Calculated properties

compound	symmetry	method	remark	result
HgW2AsS3	P-6m2	r²SCAN	-	magnetic moment 0.00 μB/formula unit
TiOF2	P-6m2	r²SCAN	-	magnetic moment 0.00 μB per formula unit
Nb2NaTe4	P3m1	optB86b-vdW	-	magnetic moment per formula unit 0.00 μB
gamma-In2Se3	P61	r²SCANh	-	magnetic moment 0.00 μB per formula unit
AlZnSiP3	Cm	LAK	-	total spin moment 0.00 μB/formula unit
RuFe	R-3m	AM05	not the ground state	total spin moment 1.46 μB per formula unit
Ag3La5	P4/mmm	r²SCAN	the magnetic order is undecided	magnetic moment per formula unit 0.00 μB
Pt3Ni2Sr	P6/mmm	r²SCAN	-	total spin moment per formula unit 0.00 μB